Computed values

formula & space group & system & experiment & functional & remark & result \\
\hline
Ge$_3$Sb$_2$O$_9$ & P6$_3$/m & - & - & r²SCAN+rVV10 & - & elastic stiffness constant C$_{11}$ 105 GPa; elastic stiffness constant C$_{12}$ 12.4 GPa; elastic stiffness constant C$_{13}$ 27.1 GPa; elastic stiffness constant C$_{33}$ 61.7 GPa; elastic stiffness constant C$_{44}$ 23.1 GPa \\
silver dicyanamide & Pnma & - & - & r²SCAN + SOC & - & spin splitting of the valence band 0.00 meV; valence-band spin-splitting coefficient α 0.00 eV Å; SOC-induced conduction-band spin splitting 0.00 meV; k-linear conduction-band spin-splitting coefficient 0.00 eV Å \\
Ga$_4$MgO$_7$ & C2/c & (31$\bar{1}$)-oriented surface, terminated by 2 O over Ga$_2$O & - & DFT (r2SCAN) & - & energy of occupied surface states above the valence band maximum 0.52 eV; average surface stress (f$_{xx}$ + f$_{yy}$)/2 (positive in tension) 0.6 N/m \\
Ga$_8$Pd$_2$Ni & C2/m & - & - & DFT (r2SCAN) & - & interband imaginary permittivity ε″ at 0.5 eV 100; interband imaginary permittivity ε″ at 0.75 eV 68; interband imaginary permittivity ε″ at 1 eV 56; interband imaginary permittivity ε″ at 1.25 eV 42; interband imaginary permittivity ε″ at 1.5 eV 36; interband imaginary permittivity ε″ at 2 eV 26 \\
In$_2$Sr$_3$P$_4$ & Pnnm & - & density = 4.28 g/cm³ (orthorhombic, X-ray density) & r²SCAN+rVV10 & - & distance to the convex hull 0.0 meV/atom; atomization energy per atom 3.84 eV atom⁻¹; calculated density 4.27 g/cm^3 \\
AgPI$_3$ & P$\bar{1}$ & - & - & r²SCAN+rVV10 & - & 4d-projected electron count per Ag site in the occupied bands 9.9; band center ε_4d − E$_{VBM}$ of occupied Ag states -3.20 eV; 3p-projected electron count per P site in the occupied bands 3.0; 5p-projected electron count per I site in the occupied bands 5.2; band center ε_5p − E$_{VBM}$ of occupied I states -2.31 eV \\
MgSeO4 & Pmn21 & - & MgSeO4 (phase not stated): formation enthalpy = -968.51 kJ/mol (298 K) & hybrid DFT (HSE06) & doubtful: it includes the strain energy of another functional's geometry & enthalpy of formation -1.45 eV atom⁻¹ \\
B2 SmRh(111)/α-BaCu$_2$Se$_2$(001) & - & - & - & r²SCAN+rVV10 & - & shortest nearest-neighbor distance across the interface 2.51 Å; interface dipole potential -1.68 eV \\
CsCaSbBr6 & P312 & - & - & DFT-PBEsol & - & calculated direct gap E$_g$,dir 3.087 eV \\
AlAg$_2$Zr$_2$ & P4/mbm & - & - & DFT (r2SCAN) & - & shear modulus 31 GPa; E-modulus 84 GPa \\
Ag$_2$MnB$_2$O$_6$ & R$\bar{3}$ & - & - & r²SCAN+U & - & magnetic moment 0.00 μ_B/atom \\
Cu2Hg0.25Mn0.75GeS4 & Pmn21 & random alloy & - & DFT (r2SCAN) & - & E$_{mix}$ 1.3 meV/atom; interaction parameter Ω 0.057 eV per shared site; total spin moment per atom 0.00 μ_B/atom; calculated density 4.53 g/cm^3; volume expansion relative to Vegard's rule 0.0 % \\
Ga$_2$MgTe$_4$ & I$\bar{4}$ & - & - & r²SCAN+rVV10 & - & square root of the per-axis mean-square displacement (MSD) of Mg at 0 K 0.063 Å; square root of the per-axis mean-square displacement (MSD) of Ga at 0 K 0.047 Å; square root of the per-axis mean-square displacement (MSD) of Te at 0 K 0.042 Å \\
orthorhombic BeSiN$_2$(120)/tetragonal CdAs$_2$(110) & - & - & - & r²SCAN+rVV10 & - & W$_{sep}$ 1.13 J m⁻²; shortest nearest-neighbor distance across the interface 2.27 Å; interface dipole potential 0.74 eV \\
IrHfGe & Pnma & - & - & DFT (r2SCAN) & - & interband imaginary permittivity ε″ at 0.5 eV 27; interband imaginary permittivity ε″ at 0.75 eV 12; interband imaginary permittivity ε″ at 1 eV 11; interband imaginary permittivity ε″ at 1.25 eV 21; interband imaginary permittivity ε″ at 1.5 eV 26; interband imaginary permittivity ε″ at 2 eV 22 \\
CaTiSiO5 & C2/c & at 300 K & CaTiSiO5 (sphene): thermal conductivity = 2.33 W/(m K) (298 K); CaTiSiO5 (titanite, P21/c): thermal conductivity = 2.34 W/(m K) (293 K) & DFT (r2SCAN) & - & lattice thermal conductivity along the a axis 3.5 W/m-K; lattice thermal conductivity κ$_l$ in the b direction 3.3 W/m-K; lattice thermal conductivity along [001] 3.6 W/m-K \\
Ca2Bi10O17 & P1 & - & - & r²SCAN and r²SCAN+rVV10 & signs depend on the cell's orientation & linear electrooptic coefficient r11 (electronic only) 0.19 pm/V; linear electrooptic coefficient r32 (electronic only) -0.05 pm/V; linear electrooptic coefficient r52 (electronic only) 0.07 pm/V; linear electrooptic coefficient r62 (electronic only) -0.21 pm/V; linear electrooptic coefficient r31 (electronic only) 0.10 pm/V; linear electrooptic coefficient r63 (electronic only) 0.06 pm/V \\
AlWRu$_2$ & P4/mmm & - & - & DFT (r2SCAN) & - & ε$_1$ at 633 nm 6.6; imaginary permittivity ε″ at 633 nm 28 \\
Bi$_8$AlBa$_4$ & Pmm2 & - & - & r²SCAN+rVV10 & - & density of states at the Fermi level 0.45 per eV per atom \\
C$_{24}$H$_{32}$CuN$_4$O$_6$ & P$\bar{1}$ & - & - & r²SCAN+rVV10 & - & 2p-projected electron count per C site in the occupied bands 2.8; band center ε_2p − E$_{VBM}$ of occupied C states -5.04 eV; 2p-projected electron count per O site in the occupied bands 4.8; band center ε_2p − E$_{VBM}$ of occupied O states -3.98 eV \\
Cu$_3$Fr$_3$As$_2$ & R$\bar{3}$m & - & - & r²SCAN+rVV10 & - & calculated VBM–CBM gap 1.43 eV \\
ordered Ge$_{0.25}$Si$_{0.75}$O$_2$ & P3$_2$21 & $\mathrm{F_{O}}$ center, 6c lattice site at (0.06, 0.85, 0.56) in reduced coordinates & - & r²SCAN with HSE06 band edges & further charges may be stable & (-1/+1) charge transition level above the VBM 4.23 eV; (-1/+1) charge transition level below the CBM 2.74 eV \\
Pt$_4$PdNi & P4/mmm & - & - & DFT (r2SCAN) & - & shear modulus 81.5 GPa; E-modulus 220 GPa; Poisson's ratio 0.35; calculated density 18 g/cm^3; modulus of hydrostatic compression 242 GPa; elastic anisotropy (universal index) 0.48 \\
GaIn$_2$BiS$_6$ & P2$_1$/m & $\mathrm{V_{Bi}}$ center & - & r²SCAN+rVV10 with HSE06 band edges & - & free-to-bound emission linewidth at 300 K (electron capture in charge state -2) 0.49 eV \\
Ir$_2$MgSrSi & P4/nmm & - & - & DFT (r2SCAN) & - & enthalpy of formation -0.71 eV atom⁻¹ \\
FeScGe & I4/mmm & - & - & DFT (r2SCAN) & - & incompressibility 105 GPa \\
triiron silicide & Fm$\bar{3}$m & -2.4% [001] uniaxial strain & - & HISS & doubtful & frequency of the lowest Γ-point optical mode (negative values denote imaginary frequencies) -57.10 1/cm \\
AlGaInSb$_3$ & Imm2 & holes & - & HSE06 + SOC & - & maximum power factor divided by relaxation time at 600 K with a Seebeck coefficient magnitude of at least 100 μV/K 14 ×10¹⁰ W/(m K² s) \\
La3Cu2Si3 & Cmcm & - & - & DFT (r2SCAN) & - & average interband ε₂ between 800 and 2500 nm 26 \\
CrV$_4$ & I4/m & - & - & PET-OMat-S (machine-learned potential) & - & elastic modulus C$_{44}$ 8.41 GPa; Poisson's ratio (Voigt–Reuss–Hill average) 0.439; polycrystalline longitudinal sound velocity 5.716 km s⁻¹; v$_t$ (polycrystal) 1.891 km s⁻¹; Debye temperature Θ$_D$ from the average sound velocity 272.3 K \\
calcium orthogermanate & Fddd & holes & - & HSE06 + SOC & - & Seebeck coefficient at 900 K and a carrier concentration of 1e+18 cm⁻³ 803 μV/K; Seebeck coefficient at 900 K and a carrier concentration of 1e+19 cm⁻³ 605 μV/K; Seebeck coefficient at 900 K and a carrier concentration of 1e+20 cm⁻³ 407 μV/K; Seebeck coefficient at 900 K and a carrier concentration of 1e+21 cm⁻³ 212 μV/K \\
SnSc$_4$N$_3$ & P6$_3$/mmc & (10$\bar{1}$0)-oriented surface & - & DFT (r2SCAN) & - & surface energy 1.45 J m⁻² \\